1L-ZrNCl/1L-SnSe₂ by r2SCAN+rVV10 -> interlayer binding energy per unit area 12.0 meV Å⁻², separation between the two sheets 3.47 Å, interface dipole -0.0540 eV
GaS on MgAl2S4 by r2SCAN+rVV10 -> interlayer binding energy per unit area 12.40 meV Å⁻², separation between the two sheets 3.529 Å, interface dipole 0.03 eV
1L-Mo₀.₂₅W₀.₇₅S₂/1L-PtTe₂ by r2SCAN+rVV10 -> interlayer binding energy per unit area 15.9 meV Å⁻², separation between the two sheets 3.58 Å, interface dipole 0.0746 eV
BiOCl on CdPSe3 by r2SCAN+rVV10 -> interlayer binding energy per unit area 11.4 meV Å⁻², separation between the two sheets 3.45 Å, interface dipole -0.0341 eV
1L-MoO₃/1L-PtO₂ by r2SCAN+rVV10 -> interlayer binding energy per unit area 10.2 meV Å⁻², separation between the two sheets 2.62 Å
MoSi2N4 on MoTe2 by r2SCAN+rVV10 -> interlayer binding energy per unit area 18.73 meV Å⁻², separation between the two sheets 3.625 Å, interface dipole -0.144 eV
1L-InOBr/1L-Bi₂Te₂Se by r2SCAN+rVV10 -> interlayer binding energy per unit area 10.8 meV Å⁻², separation between the two sheets 3.58 Å, interface dipole -0.0123 eV